## Mg2Zn4Se4STe in P1
PET-OMAD-S+D3(BJ) (machine-learned potential) results
unit cell volume (Z = 1): 277.6 Å³

## Sr4PdCuZn2 in P-6m2
r2SCAN+D3(BJ) results
unit-cell volume: 259.5 Å³
number of atoms in the cell: 8

## HfNbCN in P3m1
PBE results
cell volume: 46.03 Å³
number of formula units Z: 1
volume per atom: 11.51 Å³

## C15 TaV2
PBE results
conventional cell volume: 362.5 Å³
number of formula units Z: 8
volume per atom: 15.11 Å³

## CdGePAs in I212121
PET-OMAD-S (machine-learned potential) results
volume of the conventional unit cell (16 atoms): 375.8 Å³

## YGe3N3 in P-31m
r²SCAN results
unit cell volume (Z = 2): 226.4 Å³

## Ca2RhO3 in Immm
r²SCAN results
cell volume: 155.3 Å³
number of atoms in the cell: 12
volume per atom: 12.94 Å³

## Cd2TeSe in Cm
vdW-DF-cx results
volume of the conventional unit cell: 497.5 Å³
number of formula units Z: 4
volume per atom: 31.10 Å³

## Y3Au2Ga in P4/mmm
HSE06 results
cell volume V: 138.9 Å³
number of formula units Z: 1

## ScZrPt4 in F-43m
PET-OMat-S (machine-learned potential) results
volume of the unit cell: 423.5 Å³
number of atoms in the cell: 24
volume per atom: 17.65 Å³

## Cr4Zr3Se12 in P-3m1
r2SCAN+rVV10 results
unit cell volume (19 atoms): 434.5 Å³

## In3GaP4 in Cm
PBEsol results
cell volume: 384.0 Å³
number of formula units Z: 2

## Ba2Cu in Amm2
MS-B86bl results
cell volume: 267.2 Å³
number of atoms in the cell: 6

## MgAl in R-3m
PBEsol results
conventional cell volume (hexagonal axes): 114.7 Å³
number of atoms in the cell: 6
volume per atom: 19.11 Å³

## MoRu3 in P63/mmc
PBEsol results
cell volume V: 110.2 Å³
number of formula units Z: 2

## TiRhCuGa in F-43m
revTPSS results
unit cell volume (16 atoms): 217.6 Å³
volume per atom: 13.60 Å³

## cubic BaSnO3 in Pm-3m
HSE06 results
volume of the unit cell: 70.17 Å³
number of formula units Z: 1

## tungsten disulfide in P63/mmc
GFN1-xTB (tight binding) results
cell volume (6 atoms): 102.4 Å³

## SrCaPb2S4 in P21/m
r²SCAN results
unit cell volume: 417.3 Å³
number of atoms in the cell: 16
volume per atom: 26.08 Å³

## In2Al3As3Sb2 in Imm2
PBEsol results
volume of the conventional unit cell: 545.0 Å³
number of formula units Z: 2
volume per atom: 27.25 Å³

## ScRh5In4 in C2/m
r²SCAN results
unit cell volume: 328.6 Å³
number of formula units Z: 2

## lanthanum difluoride in I4/mmm
r²SCAN results
volume of the conventional unit cell: 100.7 Å³
number of formula units Z: 2

## A15 niobium-tin
PW91 results
unit cell volume: 151.7 Å³
number of atoms in the cell: 8
volume per atom: 18.96 Å³

## Li2EuGeO4 in I-42m
r²SCAN results
unit cell volume: 186.4 Å³
number of atoms in the cell: 16